First-principles data

TM run on hcp cobalt (No. 194), ε_[1-100] = -1.6%, uniaxial (remark: doubtful) finished: mean Fermi velocity = 3.463 10⁵ m/s
LAK run on SrAgLaIn (P4mm), on the lattice of SrMgLaIn (remark: doubtful) finished: mean Fermi velocity = 3.121 10⁵ m/s
HSE06 run on PdAg3 (I4/mmm) (remark: doubtful) finished: mean Fermi velocity = 12.78 10⁵ m/s
PBEsol run on NiAs-type titanium monoselenide, +2% (11-20) biaxial strain (remark: doubtful) finished: mean Fermi velocity = 2.450 10⁵ m/s
rev-vdW-DF2 run on Si2Al (P4/mmm), on the lattice of Ga2Al (remark: doubtful) finished: mean Fermi velocity = 10.66 10⁵ m/s
HSE06 run on alpha-tantalum hemicarbide (No. 164), +2.4% shear deformation between [11-20] and [1-100] (remark: doubtful) finished: mean Fermi velocity = 4.690 10⁵ m/s